Computed values

rhombohedral Ag$_3$LaSe$_3$ (space group R$\bar{3}$), mobile holes (h⁺) / r2SCAN with spin–orbit coupling / S (600 K, doping 1e+18 cm⁻³): 603 μV K⁻¹ / S (600 K, doping 1e+19 cm⁻³): 409 μV K⁻¹ / S (600 K, doping 1e+20 cm⁻³): 240 μV K⁻¹ / S (600 K, doping 1e+21 cm⁻³): 115 μV K⁻¹
hexagonal ZnPtLa (space group P$\bar{6}$2m) / DFT-r2SCAN / interband imaginary permittivity ε″ at 3 eV: 8.1 / interband imaginary permittivity ε″ at 5 eV: 8.2
rhombohedral Sc$_8$As$_3$PTe$_4$ (space group R$\bar{3}$m) / DFT-r2SCAN / interband imaginary permittivity ε″ at 3 eV: 8.7 / interband imaginary permittivity ε″ at 5 eV: 9.3
Ca2Pd (space group P-62m), (10-10) surface, 13.6 Å film / r2SCAN+SOC / density of states within about 0.2 eV of the Fermi energy: 0.460 states/eV per atom
tetragonal BiCaS$_2$F (space group P4/nmm) / r2SCAN+rVV10 / average Bader volume of Ca: 12.7 Å^3 / average Bader volume of Bi: 22.2 Å^3 / average Bader volume of S: 29.2 Å^3 / average Bader volume of F: 12.8 Å^3
BaLuTe2Cl (space group P4/mmm) / PET-MAD-S 1.6 (machine-learned potential) / ΔH$_f$: -2.02 eV per atom
trigonal cesium hexafluoroplatinate(IV) (space group P$\bar{3}$m1), (11$\bar{2}$0) slab, 12.4-Å-thick slab / DFT-HSE06 / conduction band minimum below the vacuum level: 3.03 eV
orthorhombic RhTi$_3$Si$_3$ (space group Cmcm) / DFT-r2SCAN / Ti-3d N(E$_F$) per eV per Ti atom: 0.77 / Rh-4d N(E$_F$) per eV per Rh atom: 0.44 / Si-3p N(E$_F$) per eV per Si atom: 0.080
(20$\bar{1}$) monoclinic MnV$_{10}$ surface (space group C2/m), top layer V, then V, V, V, V and Mn / DFT-r2SCAN / isotropic part of the surface stress tensor (positive for tension): 1.9 N/m
Sc4Mn2Fe2Si3Ge (space group Pm), 4 + 4 superlattice / DFT-HSE06 / density of states within about 0.4 eV of the Fermi energy: 0.370 states/eV per atom / degree of spin polarisation around E$_F$: -42.28 % / maximum local spin moment: 4.018 μB
monoclinic SnZr$_2$SSe$_5$ (space group Cm), biaxial ε$_∥$ = +1.6%, (001) plane / DFT-r2SCAN (remark: doubtful: the gap is so narrow that the bands may be crossed or inverted) / theoretical band gap E$_g$: 0.06 eV
CuSc2O4 (space group P21/m) / DFT-r2SCAN / ΔH$_f$: -2.83 eV per atom
tetragonal potassium tetraperoxoniobate (space group I$\bar{4}$2m) / DD-r2SCANH with spin-orbit coupling / lowest direct band-to-band transition energy minus band gap in DD-r2SCANH: 0.15 eV
VGeW (space group I4mm) / DFT-HSE06 / density of states within about 0.2 eV of the Fermi energy: 0.711 states/eV per atom / average Fermi velocity: 4.809 10⁵ m/s
(10$\bar{2}$) monoclinic Bi$_3$AsS$_6$ surface (space group P2$_1$/m), top layer S, then S and BiAsS$_2$, from the bulk band edges / DFT-HSE06 / VBM depth below vacuum: 5.97 eV
cubic MgSr$_2$Ba (space group Fm$\bar{3}$m) / DFT-r2SCAN / atomic volume: 44.8 Å^3/atom
orthorhombic PtPdSrBa (space group Amm2) / DFT-r2SCAN / Pd–Pt nearest-neighbor distance: 2.81 Å / Sr–Pd nearest-neighbor distance: 3.17 Å / Ba–Pt nearest-neighbor distance: 3.25 Å
tetragonal AgCsBr$_2$Cl (space group I4/mmm) / DFT-PBEsol (remark: doubtful: two programs disagree under PBEsol) / 589 nm reflectivity: 21.45 %
Ir(111) deposited on HfO$_2$(210) (polar orthorhombic hafnia structure) / r2SCAN+rVV10 with HSE06 band edges / Schottky barrier to the conduction band: 3.45 eV
tetragonal Cd$_2$HgMgS$_4$ (space group I$\bar{4}$2m) / r2SCAN+rVV10 / m$_e$* (∥ ab): 0.19 m_e / c-axis electron effective mass: 0.20 m_e
triclinic O$_2$BiF$_6$ (space group P$\bar{1}$) / r2SCAN+rVV10 / ΔH$_f$: -1.41 eV per atom
monoclinic CH$_3$Cl (space group P2$_1$/c), at 4 GPa / HSE06+D3(BJ) (remark: without LO-TO splitting) / highest Γ-point phonon frequency: 3243 cm⁻¹
Ag2MnSnS4 (space group I-4) / DFT-r2SCAN / m$_e$* (∥ ab): 0.25 m_e / c-axis electron effective mass: 0.27 m_e
monoclinic Mo$_2$Sb$_3$ (space group C2/m) / r2SCAN+SOC / density of states within about 0.2 eV of the Fermi energy: 0.394 states/eV per atom